## K2BeS2 (Ibam)
r2SCAN+rVV10 results
cell volume (20 atoms): 461.4 Å³
volume per atom: 23.07 Å³

## Ti3Cu2NiGaAl2 (Amm2)
r2SCAN+rVV10 results
unit-cell volume (Z = 2): 253.0 Å³

## Sn2Ti2S7Se (P3m1)
PBE+D3(BJ) results
conventional cell volume: 242.7 Å³
number of atoms in the cell: 12

## Dy2MgTiO6 (P21/c)
r²SCAN results
conventional cell volume: 224.4 Å³
number of formula units Z: 2